According to r2SCAN, Hf2PtGe2 [C2/m] has an avg. Im ε_inter for λ from 800 to 2500 nm of 33. At the r2SCAN level, TaNbBeB [Amm2, no. 38] shows an avg. Im ε_inter for λ from 800 to 2500 nm of 21. At the r2SCAN level, MgAu4 [I4/m, no. 87] shows an avg. Im ε_inter for λ from 800 to 2500 nm of 28. At the r2SCAN level, Zr3Bi [P21/m] shows an avg. Im ε_inter for λ from 800 to 2500 nm of 38. At the r2SCAN level, Sc6CSe3S2 [C2/m] shows an avg. Im ε_inter for λ from 800 to 2500 nm of 10. At the r²SCAN+rVV10 level, Y4Bi3As [Cmmm, no. 65] shows an avg. Im ε_inter for λ from 800 to 2500 nm of 9.2. At the r2SCAN level, LaRh2GaSb [P4/nmm, no. 129] shows an avg. Im ε_inter for λ from 800 to 2500 nm of 28. According to r2SCAN, Y2ScAgO [P4/mmm, no. 123] has an avg. Im ε_inter for λ from 800 to 2500 nm of 19. According to r2SCAN, Sc4AuZnC2 [P-6m2, no. 187] has an avg. Im ε_inter for λ from 800 to 2500 nm of 25. At the r²SCAN+U level, MnCr2IrO8 [Cmmm, no. 65] shows an avg. Im ε_inter for λ from 800 to 2500 nm of 7.9. According to r2SCAN, FeCoAlSi [Pmmm, no. 47] has an avg. Im ε_inter for λ from 800 to 2500 nm of 18. At the r2SCAN level, NbV2Mo [P4/mmm, no. 123] shows an avg. Im ε_inter for λ from 800 to 2500 nm of 44. At the r2SCAN level, Chevrel-phase SmMo6Se8 shows an avg. Im ε_inter for λ from 800 to 2500 nm of 3.8. At the r2SCAN level, ZrNbCu2Sn4 [P4mm, no. 99] shows an avg. Im ε_inter for λ from 800 to 2500 nm of 33. At the r2SCAN level, Sc6FeBi2 [P-62m, no. 189] shows an avg. Im ε_inter for λ from 800 to 2500 nm of 28. At the r2SCAN level, ScPd2Si3 [C2/m, no. 12] shows an avg. Im ε_inter for λ from 800 to 2500 nm of 28. According to r2SCAN, ScZrAs2 [P4/mmm] has an avg. Im ε_inter for λ from 800 to 2500 nm of 8.0. According to r2SCAN, Pd2AuGa2 [P4/mbm, no. 127] has an avg. Im ε_inter for λ from 800 to 2500 nm of 25. According to r2SCAN, LaPd6Au [P4/mmm, no. 123] has an avg. Im ε_inter for λ from 800 to 2500 nm of 27. At the r2SCAN level, TiNbGa2 [Amm2] shows an avg. Im ε_inter for λ from 800 to 2500 nm of 27. At the r2SCAN level, BaRhIrCu [R3m, no. 160] shows an avg. Im ε_inter for λ from 800 to 2500 nm of 17. At the r2SCAN level, MnPdPt2 [I4/mmm, no. 139] shows an avg. Im ε_inter for λ from 800 to 2500 nm of 53. At the r2SCAN level, Mo2Pd3Pt [Pmm2, no. 25] shows an avg. Im ε_inter for λ from 800 to 2500 nm of 46. According to r2SCAN, ScHf3Co2 [Pmc21, no. 26] has an avg. Im ε_inter for λ from 800 to 2500 nm of 26. According to r2SCAN, LaCu3Si2 [C2/m, no. 12] has an avg. Im ε_inter for λ from 800 to 2500 nm of 31. According to r2SCAN, Sc2FeRh5B2 [P4/mbm, no. 127] has an avg. Im ε_inter for λ from 800 to 2500 nm of 31. At the r2SCAN level, SrCu2Au4 [I4/mmm] shows an avg. Im ε_inter for λ from 800 to 2500 nm of 31. According to r2SCAN, Ta4Ge2C [Pbam, no. 55] has an avg. Im ε_inter for λ from 800 to 2500 nm of 29. At the r²SCAN+rVV10 level, EuZn2Sb2 [P-3m1, no. 164] shows an avg. Im ε_inter for λ from 800 to 2500 nm of 6.0. According to r2SCAN, Ti4SnC2S [P-6m2, no. 187] has an avg. Im ε_inter for λ from 800 to 2500 nm of 34. At the r2SCAN level, ScZr2Al [P4/mmm, no. 123] shows an avg. Im ε_inter for λ from 800 to 2500 nm of 43. At the r2SCAN level, LiMgPtSn [F-43m] shows an avg. Im ε_inter for λ from 800 to 2500 nm of 8.0.